| compound | system | observed | method | harmonic mean of the directional hole effective masses [m_0] | VRH shear modulus G [GPa] | Young's modulus (Voigt–Reuss–Hill average) [GPa] | c11 [GPa] | c12 [GPa] |
|---|---|---|---|---|---|---|---|---|
| B1 BrNa | pressurized to 4 GPa | BrNa (cubic, Fm-3m) at ambient pressure: shear modulus 11 GPa (293 K, polycrystal average from single-crystal data), Young's modulus 28 GPa (293 K, polycrystalline average calculated from single-crystal elastic data); BrNa (rock-salt, Fm-3m) at ambient pressure: C11 38.7 GPa (single crystal, 293 K), C12 9.7 GPa (single crystal, 293 K) | DFT-PBEsol | 0.827 | 17.26 | 45.25 | 88.32 | 15.63 |